With BLYP, we obtain for orthorhombic CaCl2 (Pnnm) a cell volume (6 atoms) of 181.5 Å³.
With DFT-r2SCAN, we obtain for LiCuO2 (Cmcm) a cell volume of 150.1 Å³ and a number of formula units Z of 4.
Calculations on NiHg7As8P8 (P1) with r2SCAN+rVV10 yield a cell volume of 596.2 Å³ and a number of formula units Z of 1.
Calculations on Na2S3 (Cmcm) with r2SCAN+rVV10 yield a cell volume (20 atoms) of 439.4 Å³.